PNF2 (space group Cmc21), interstitial F
functional: r²SCAN+rVV10 with HSE06 band edges
acceptor level (0/-) above E$_{v}$: 3.33 eV
acceptor level (0/-) below E$_{c}$: 4.33 eV

RbCoOsP$_{2}$ (rubidium cobalt osmium phosphide) (space group I$\bar{4}$m2)
functional: r²SCAN
electron occupation of the 3p subshell per phosphorus atom: 3.7
normalized first moment of the occupied P 3p projected density of states about E$_{F}$: -4.11 eV

glassy Se$_{53}$Ge$_{22}$As$_{14}$Te$_{11}$
functional: r²SCAN with HSE06's shift
remark: a learned potential made the glass; this method failed a lab check: Tauc gap, between like materials
theoretical Tauc gap: 1.461 eV

Sc-Au compound Sc$_{5}$Au (space group C2/m)
functional: r²SCAN
mean atomic volume: 23.1 Å³ per atom